First-principles data

Compound & Symmetry & Theory & Remark & Result \\
\hline
RbMg$_2$InCl$_6$ & P6$_3$/mmc, hexagonal & HSE06+D3 & - & volume of the unit cell (20 atoms) 497.2 Å³ \\
CsICl3 & I4/mmm & r²SCAN+rVV10 & - & volume of the unit cell 773.2 Å³; number of atoms in the cell 20 \\
MgSnO3 & P21/m & r²SCAN+D3(BJ) & - & volume of the unit cell (Z = 2) 135.6 Å³ \\
BaRuZnGe$_2$ & I$\bar{4}$m2, tetragonal & DFT (LDA) & - & volume of the unit cell 204.2 Å³; number of atoms in the cell 10; volume per atom 20.42 Å³ \\
NiPu2O8 & C2/m & DFT-r2SCAN & - & volume of the unit cell (Z = 2) 269.3 Å³; volume per atom 12.24 Å³ \\
lanthanum copper oxysulfide & P4/nmm, tetragonal & DFT-PBEsol & - & volume of the unit cell 129.8 Å³; number of atoms in the cell 8 \\
Ta$_4$Pt & Fmmm, orthorhombic & HISS & - & volume of the unit cell 347.8 Å³; number of atoms in the cell 20 \\
Ba2FeV2O8(OH) & P21/m & r²SCAN+U & - & volume of the unit cell (Z = 2) 411.6 Å³; volume per atom 13.72 Å³ \\
Na$_2$CuFeO$_4$ & P2/m, monoclinic & r²SCAN+U & - & volume of the unit cell (Z = 1) 85.92 Å³ \\
AuSBr & P$\bar{1}$, triclinic & rVV10 & - & volume of the unit cell 155.3 Å³; number of atoms in the cell 6 \\
Y$_3$Ga & Cmmm, orthorhombic & SG4 & - & volume of the unit cell (8 atoms) 215.6 Å³ \\
VN & P63/mmc & DFT-PBEsol & - & volume of the unit cell 67.25 Å³; number of formula units Z 4 \\
LaHg2Tl & Fm-3m & DFT-PBEsol & - & volume of the unit cell (Z = 4) 409.6 Å³; volume per atom 25.60 Å³ \\
NiCo$_2$Ge$_2$ & P$\bar{6}$m2, hexagonal & r²SCAN+rVV10 & not the ground state & volume of the unit cell (Z = 1) 63.51 Å³; volume per atom 12.70 Å³ \\
RbFe3Te3 & P21/m & DFT-r2SCAN & - & volume of the unit cell (Z = 2) 367.4 Å³ \\
RuCoTiSi$_6$ & Imm2, orthorhombic & SevenNet-l3i5 (machine-learned potential) & - & volume of the unit cell 262.6 Å³; number of atoms in the cell 18 \\
SrPtAlGaSi & C2, monoclinic & PET-OMat-S (machine-learned potential) & - & volume of the unit cell (Z = 2) 200.6 Å³ \\
CaIn$_2$TeSe$_6$ & C2/m, monoclinic & r²SCAN+rVV10 & - & volume of the unit cell (Z = 2) 555.4 Å³; volume per atom 27.77 Å³ \\
dilithium cyanamide & I4/mmm, tetragonal & DFT-PBEsol & - & volume of the unit cell (Z = 2) 116.3 Å³; volume per atom 11.63 Å³ \\
InSn3 & I4/mmm & MS1 & - & volume of the unit cell (Z = 2) 211.3 Å³; volume per atom 26.42 Å³ \\
CdGa$_4$P$_4$S & Cm, monoclinic & HSE06+D3 & - & volume of the unit cell (20 atoms) 410.8 Å³; volume per atom 20.54 Å³ \\
Ba2RhIr3O12 & C2 & DFT-r2SCAN & - & volume of the unit cell (Z = 2) 493.6 Å³; volume per atom 13.71 Å³ \\
ZnSnH$_6$ & R$\bar{3}$, rhombohedral & DFT-r2SCAN & - & volume of the unit cell (hexagonal axes, Z = 3) 245.0 Å³; volume per atom 10.21 Å³ \\
ThFe2B2 & Cmmm & DFT-r2SCAN & - & volume of the unit cell (10 atoms) 132.1 Å³ \\